r2SCAN+U predicts that cobalt oxyfluoride (CoOF) [Pmn2₁, #31] has a shear modulus μ of 70 GPa and an E-modulus of 183 GPa. r2SCAN meta-GGA gives Zr6CoPd [I4/mmm] a shear modulus μ of 47.5 GPa, an E-modulus of 124 GPa, a ν of 0.31, a density ρ of 7.26 g/cm^3, a bulk modulus under hydrostatic loading of 109 GPa and a universal elastic anisotropy index of 0.73. r2SCAN+rVV10 predicts that Ba₈CuAu₃ [R3̄m, #166] has a shear modulus μ of 6.1 GPa, an E-modulus of 15.8 GPa, a ν of 0.29, a density ρ of 5.10 g/cm^3, a bulk modulus under hydrostatic loading of 12.3 GPa and a universal elastic anisotropy index of 0.29. r2SCAN meta-GGA gives SrMgNiH4 [P213] a shear modulus μ of 32.8 GPa, an E-modulus of 81.3 GPa, a ν of 0.24, a density ρ of 3.57 g/cm^3, a bulk modulus under hydrostatic loading of 52.1 GPa and a universal elastic anisotropy index of 0.05.